Computed values

DFT-r2SCAN run on hexagonal TmCd₂ [P6/mmm, no. 191] finished: wavelength (dip in reflectance) = 490 nm, reflectance (dip in reflectance) = 41 %
DFT-r2SCAN run on tetragonal TaV₅Mo₂ [I4/mmm, no. 139] finished: wavelength (dip in reflectance) = 440 nm, reflectance (dip in reflectance) = 53 %